Simulation summary

We ran r²SCAN on orthorhombic NbWMo2 intermetallic (space group Immm) and found that its Vzz at the Nb nucleus is 1.61 ×10²¹ V/m², its EFG asymmetry (Nb) is 0.51, its Nb quadrupolar coupling constant CQ (absolute value) is 12.4 MHz, its highest ν_NQR(Nb) is 2.03 MHz, its Vzz at the W nucleus is 5.73 ×10²¹ V/m² and its EFG asymmetry (W) is 0.11. We ran r²SCAN with HSE06 band edges on the Vac_Pd defect in tetragonal palladium monoselenide (space group P42/mbc) (Wyckoff site 8h, x = 0.23, y = 0.36, z = 0, growth conditions giving the lowest defect formation energy) and found that its ΔEf(q = -1) with the Fermi energy at the VBM is 1.95 eV and its ΔEf(q = -2) with the Fermi energy at the VBM is 3.06 eV. When Ag3TaS4 (space group I-42m) is calculated with r²SCAN, the crystal density is 5.58 g/cm^3, the formation energy ΔEcp relative to the most competing phases is 12 meV/atom and the cohesive energy per atom is 4.11 eV per atom. When Te2Se (space group P31) is calculated with r²SCAN+rVV10, the enthalpy of formation is 0.00 eV per atom.